{"compound": "NbOF3", "space_group": "Cmcm", "method": "r²SCAN+rVV10", "electron effective mass [m0]": 0.66}